DFT results

tetragonal Bi3S3O2 [I4/mmm]; rVV10; cell volume 690.5 Å³; number of atoms in the cell 32; volume per atom 21.58 Å³
CaTiAs2 [R-3m]; DFT (r2SCAN); unit-cell volume (hexagonal axes) 253.9 Å³; number of formula units Z 3; volume per atom 21.16 Å³
SrPt3P [P4mm]; OFR2; conventional cell volume (5 atoms) 90.53 Å³
monoclinic TlSeO3 [P2_1/c]; DFT (r2SCAN); volume of the unit cell (20 atoms) 329.6 Å³
orthorhombic nickel germanide [Pnma]; DFT-PBE; unit cell volume 109.9 Å³; number of atoms in the cell 8; volume per atom 13.74 Å³
triclinic Ca4Al3GaAs4O4 [P1]; MACE-MPA-0 (machine-learned potential); conventional cell volume (16 atoms) 317.9 Å³
Heusler Ni2NbGa [Fm-3m]; revPBE+D3; unit-cell volume (Z = 4) 204.3 Å³
orthorhombic Al4NP2As [Pmm2]; vdW-DF2; unit cell volume (Z = 1) 156.5 Å³
cubic Ti4Ni3PtGe4 [P-43m]; SevenNet-0 (machine-learned potential); cell volume V (Z = 1) 191.2 Å³
wurtzite silicon carbide; revPBE; cell volume V (Z = 2) 42.75 Å³
tetragonal CrTiCN [P4/mmm]; MACE-MPA-0 (machine-learned potential); unit cell volume (Z = 1) 35.17 Å³
Cs2Li2NpSe4 [C2/m]; r²SCAN+rVV10; unit cell volume 520.2 Å³; number of atoms in the cell 18
monoclinic GaNF [C2/m]; rVV10; volume of the conventional unit cell 226.7 Å³; number of formula units Z 4; volume per atom 18.89 Å³
Ba2N [R-3m]; PET-MAD-S 1.6 (machine-learned potential); unit cell volume (hexagonal axes, Z = 3) 307.4 Å³
TiGe2 [Cmcm]; PET-MAD-S 1.6 (machine-learned potential); unit-cell volume (12 atoms) 191.3 Å³; volume per atom 15.94 Å³
tetragonal IrCd2 [P4/mmm]; DFT (r2SCAN); unit-cell volume 62.85 Å³; number of atoms in the cell 3